Computed values

When KNiCl3 in Pm-3m is calculated with r²SCAN+U, the unit cell volume (Z = 1) is 112.5 Å³ and the volume per atom is 22.50 Å³.

When NiMn(BO3)2 in #148 is calculated with r²SCAN, the unit cell volume (hexagonal axes) is 253.8 Å³ and the number of atoms in the cell is 30.

When Au<sub>2</sub>ThCs<sub>2</sub>Te<sub>4</sub> in C2/m, No. 12 is calculated with r²SCAN, the unit cell volume is 705.2 Å³ and the number of atoms in the cell is 18.

We ran r²SCAN on Hf2TiAu in P4/mmm and found that its unit cell volume is 77.92 Å³, its number of atoms in the cell is 4 and its volume per atom is 19.48 Å³.

We ran r²SCAN+rVV10 on NiNbS<sub>2</sub> in P2<sub>1</sub>/c, No. 14 and found that its unit cell volume is 277.9 Å³ and its number of atoms in the cell is 16.

When Ni<sub>3</sub>Co<sub>4</sub>Ir in P3m1, No. 156 is calculated with r²SCAN, the unit cell volume (8 atoms) is 90.78 Å³.

We ran r²SCAN on La3Rh2Ge7 in Cmmm and found that its unit cell volume (Z = 2) is 505.9 Å³.

When SrCaH4 in Pmn21 is calculated with PBE+D3(BJ), the unit cell volume is 156.4 Å³ and the number of formula units Z is 2.

We ran EAM (force field) on NiFe<sub>2</sub> in P-3m1, No. 164 and found that its unit cell volume (3 atoms) is 32.95 Å³.

When Li<sub>2</sub>Cs<sub>2</sub>Ge in P-3m1, No. 164 is calculated with r²SCAN, the unit cell volume (Z = 1) is 219.8 Å³.

When Ga<sub>2</sub>Ca<sub>8</sub>Si in C2/m, No. 12 is calculated with PBEsol, the unit cell volume (Z = 2) is 641.5 Å³.

We ran SevenNet-0 (machine-learned potential) on MoW<sub>3</sub>GeSi<sub>7</sub> in Imm2, No. 44 and found that its unit cell volume is 333.7 Å³ and its number of formula units Z is 2.